Calculated properties

Task: estimate the r2SCAN result for polar orthorhombic zirconia (biaxially strained by +1% in the (010) plane, cell otherwise fixed).
Answer: lowest optical phonon at the zone centre (negative if imaginary) 117.4 cm⁻¹, mean electronic relative permittivity 5.025 and long-wavelength refractive index (mean over directions) 2.242
When unstrained ZrO2 (phase not stated) is measured, the electronic permittivity is 4.8 (from refractive index squared) and the refractive index is 2.19.